First-principles data

With PET-OMAD-S (machine-learned potential), we obtain for cubic AlIn3N4 (space group P-43m, cubic) a cell volume of 112.7 Å³ and a number of formula units Z of 1. Calculations on cubic Cl2RbTl (space group Fm-3m, cubic) with r2SCAN yield a conventional cell volume (Z = 4) of 469.1 Å³.